## BaNbNiAs₂ [I4̄m2], neutral barium vacancy defect (v_Ba), 25 atoms per supercell
PBEsol+DMFT results
long-time d-shell moment in the paramagnet (maximum over sites): 0.213 μ_B
largest instantaneous d-shell magnetic moment: 1.749 μ_B

## Sr2ScF7 [P21/c]
r²SCAN results
convex hull distance ΔE_hull: 0.0 meV/atom
cohesion energy: 5.65 eV/atom
ρ_calc: 4.31 g/cc

## Ba₂YO₄ [I4/mmm]
r²SCAN results
perceptual lightness L*: 49
CIE 1976 a* coordinate: 27
CIELAB b*: 37
C* value in CIELAB color space: 45

## BiAlO₃ [Pcca]
r²SCAN results
vibrational contribution to the free energy at 50 K: 69 meV/atom
vibrational contribution to the free energy at 100 K: 67 meV/atom
vibrational contribution to the free energy at 200 K: 56 meV/atom
vibrational contribution to the free energy at 298 K: 38 meV/atom
vibrational contribution to the free energy at 600 K: -52 meV/atom
vibrational contribution to the free energy at 1000 K: -226 meV/atom

## Na₈Si₇O₁₈ [R3̄m]
r²SCAN results
V/N: 11.1 Å³ per atom

## ordered Ca₃SbAs₀.₅P₀.₅ [P2₁/c], antimony vacancy defect (v_Sb)
HSE06 results
(2+/3+) CTL above the VBM: 0.46 eV
(2+/3+) CTL below the CBM: 1.23 eV
(+/2+) CTL above the VBM: 0.86 eV
(+/2+) CTL below the CBM: 0.83 eV
(0/+) CTL above the VBM: 1.63 eV
donor ionization energy (0/+): 0.06 eV

## BeZnSi₂As₄ [I4̄]
r2SCAN+SOC results
Seebeck coefficient α at 900 K without doping: -68 μV/K

## LaFe2SnO6 [P1], at 600 K
r2SCAN+U results
3rd-order/2nd-order force ratio in percent for thermal displacements with classical statistics: 23
percentage contribution of four-phonon processes to the scattering of heat-carrying phonons: 10
tunnelling contribution as a percentage of thermal conductivity: 23